First-principles data

DFT-r2SCAN run on Ca5Pa3N8 (R-3m) finished: net spin moment (with spin-orbit coupling) = 0.45 μB per formula unit
DFT-r2SCAN run on intermetallic Ta3V3Pt2 (R32, #155) finished: net spin moment (with spin-orbit coupling) = 0.62 μB per formula unit
DFT-r2SCAN run on V12AlSb3 (Pmmm) finished: net spin moment (with spin-orbit coupling) = 0.94 μB per formula unit
r²SCAN+rVV10 run on RbCuTiTe2Se (P21/m, #11) finished: net spin moment (with spin-orbit coupling) = 0.08 μB per formula unit
DFT-r2SCAN run on potassium protactinium tin oxide K4Pa3SnO12 (Im-3m, #229) finished: net spin moment (with spin-orbit coupling) = 0.00 μB per formula unit
r²SCAN+U run on calcium tungsten oxide CaW3O9 (P21/m, #11) finished: net spin moment (with spin-orbit coupling) = 1.91 μB per formula unit
DFT-r2SCAN run on intermetallic Ba2Sr6RhPt (Fm-3m, #225) finished: net spin moment (with spin-orbit coupling) = 1.15 μB per formula unit